r2SCAN+DMFT at 600 K with no U on the anions predicts that Sc7Hf2TaN10 (space group P2/m) (double counting: following, bands: r2scan, kelvin: 600, wavelength: 633) has a band gap in the paramagnetic state (DMFT optics) of 0.0 eV, a reflectance at a wavelength of 633 nm from dynamical mean-field theory of 61 %, an absorption coefficient at a wavelength of 633 nm from dynamical mean-field theory of 35.4 per μm, an optical spectral weight ratio SW_DMFT/SW_band (0.5 eV cutoff) of 102 %, an α_sol (flat metal surface, DMFT) of 41 % and a DMFT luminous transmittance of a 10 nm thick film of 85 %.